Calculated properties

compound; space group; case; theory; result
Ca9Sn3O; P-3m1; start: HSE06; G0W0 from HSE06 with spin-orbit coupling; "energy margin of the topological classification (G0W0) 0.65 eV; E_inv (G0W0, negative for inverted bands) 0.65 eV"
Lu₃Ni₅O₁₂; Ia-3d; -; r²SCAN+U; "absolute value of eQV_zz/h at the oxygen nucleus 5.44 MHz; highest NQR transition frequency for O 1.53 MHz"